Calculated properties

When the H interstitial (H_i) in CoB (cobalt monoboride) (space group Pnma) is calculated with BEEF-vdW (remark: in a cell of 16 atoms), the binding energy of an extra hydrogen atom to the host lattice is -1.37 eV and the relaxation volume Ω_rel of an interstitial hydrogen atom is 2.7 Å³.

When the H interstitial (H_i) in BaAgIn2Sn (space group I4mm) is calculated with DFT (r2SCAN), the binding energy of an extra hydrogen atom to the host lattice is -0.44 eV, the relaxation volume Ω_rel of an interstitial hydrogen atom is 6.1 Å³ and the M_tot(host cell + one H atom) − M_tot(host cell) is 0.00 μB.